the strontium gadolinium oxide Sr3Gd4O9 in R3 (at 300 kelvin) was studied in r2SCAN meta-GGA, where its κL along a equals 2.1 W/(m·K), its κph ∥ b equals 2.1 W/(m·K) and its κ_lat (c axis) equals 2.0 W/(m·K).